Calculated properties

pyrochlore Sn2Nb2O7 by r²SCAN → bulk over shear modulus 1.78, longitudinal sound speed 6.71 km/s, transverse sound speed 3.80 km/s, mean sound speed 4.23 km/s, Debye temperature 527 K, minimum lattice thermal conductivity 1.4 W/(m K)
V2Mo2Al3 (space group R-3m) by r²SCAN (remark: metallic, and in good metals electrons carry most of the heat) → bulk over shear modulus 2.91, longitudinal sound speed 6.56 km/s, transverse sound speed 3.18 km/s, mean sound speed 3.58 km/s, Debye temperature 437 K, minimum lattice thermal conductivity 1.2 W/(m K)
Ru2Sb2O7 (space group Fd-3m) by r²SCAN → bulk over shear modulus 1.54, longitudinal sound speed 6.82 km/s, transverse sound speed 4.03 km/s, mean sound speed 4.46 km/s, Debye temperature 587 K, minimum lattice thermal conductivity 1.6 W/(m K)
YOs2Si2 (space group I4/mmm) by r²SCAN (remark: metallic, and in good metals electrons carry most of the heat) → bulk over shear modulus 1.91, longitudinal sound speed 5.35 km/s, transverse sound speed 2.97 km/s, mean sound speed 3.31 km/s, Debye temperature 386 K, minimum lattice thermal conductivity 0.96 W/(m K)
MnB2S4O16 (space group P21/c) by r2SCAN+U → bulk over shear modulus 2.10, longitudinal sound speed 5.07 km/s, transverse sound speed 2.73 km/s, mean sound speed 3.05 km/s, Debye temperature 394 K, minimum lattice thermal conductivity 1.1 W/(m K)
antiperovskite Sr3GeO (space group Pnma) by r2SCAN+rVV10 → bulk over shear modulus 1.39, longitudinal sound speed 4.67 km/s, transverse sound speed 2.83 km/s, mean sound speed 3.13 km/s, Debye temperature 317 K, minimum lattice thermal conductivity 0.67 W/(m K)
La2ScRh4P3 (space group P-4m2) by r²SCAN (remark: metallic, and in good metals electrons carry most of the heat) → bulk over shear modulus 2.80, longitudinal sound speed 5.23 km/s, transverse sound speed 2.57 km/s, mean sound speed 2.89 km/s, Debye temperature 330 K, minimum lattice thermal conductivity 0.85 W/(m K)
TaCl4F (space group I-4) by r2SCAN+rVV10 → bulk over shear modulus 1.68, longitudinal sound speed 2.33 km/s, transverse sound speed 1.34 km/s, mean sound speed 1.49 km/s, Debye temperature 150 K, minimum lattice thermal conductivity 0.32 W/(m K)
Ba4As2O (space group I4mm) by r2SCAN+rVV10 → bulk over shear modulus 2.05, longitudinal sound speed 3.65 km/s, transverse sound speed 1.98 km/s, mean sound speed 2.21 km/s, Debye temperature 206 K, minimum lattice thermal conductivity 0.42 W/(m K)
C10H2N4O8Pb3 (space group C2/c) by r2SCAN+rVV10 → bulk over shear modulus 1.89, longitudinal sound speed 3.05 km/s, transverse sound speed 1.70 km/s, mean sound speed 1.89 km/s, Debye temperature 240 K, minimum lattice thermal conductivity 0.65 W/(m K)
Sc3Pt2Sn3 (space group P-62m) by r²SCAN (remark: metallic, and in good metals electrons carry most of the heat) → bulk over shear modulus 2.15, longitudinal sound speed 4.31 km/s, transverse sound speed 2.31 km/s, mean sound speed 2.58 km/s, Debye temperature 281 K, minimum lattice thermal conductivity 0.67 W/(m K)
Nb3Fe8Al (space group P3m1) by r²SCAN (remark: metallic, and in good metals electrons carry most of the heat) → bulk over shear modulus 1.87, longitudinal sound speed 5.97 km/s, transverse sound speed 3.33 km/s, mean sound speed 3.71 km/s, Debye temperature 466 K, minimum lattice thermal conductivity 1.2 W/(m K)